formula, space group, method, remark, highest phonon wavenumber at q = 0 (without LO–TO splitting) [cm⁻¹]
CdZn3Se3Te, Pmm2, DFT-r2SCAN, without LO-TO splitting, 221